r²SCAN+rVV10 gives ReCs₂I₆ [Fm3̄m, no. 225] a calculated density of 5.44 g/cm3 and a crystal binding energy relative to isolated atoms of 2.93 eV per atom.